Crystal; Symmetry; Functional; Result
HfSi2 (hafnium disilicide); #70; r2SCAN meta-GGA; "volume of the conventional unit cell (Z = 8) 383.8 Å³; volume per atom 15.99 Å³"
Ga2GeSe; #122; PET-MAD-S 1.6 (machine-learned potential); volume of the conventional unit cell (Z = 4) 379.7 Å³
GeLi2PbSSe3; #8; r2SCAN meta-GGA; volume of the conventional unit cell (16 atoms) 377.7 Å³
Ca3Cr2O12Si3 garnet; -; vdW-DF3-opt2; "volume of the conventional unit cell 1731 Å³; number of formula units Z 8"
BaGaLaO4; #36; HSE06 hybrid DFT; volume of the conventional unit cell (28 atoms) 405.2 Å³
Rb2AgLaCl6; Fm-3m; DFT-LDA; "volume of the conventional unit cell 1200 Å³; number of formula units Z 4"
Ni2ScSi3; #139; r2SCAN meta-GGA; volume of the conventional unit cell (24 atoms) 336.7 Å³
Au3FrS2; #164; PET-MAD-S 1.6 (machine-learned potential); "volume of the conventional unit cell 185.7 Å³; number of formula units Z 1; volume per atom 30.95 Å³"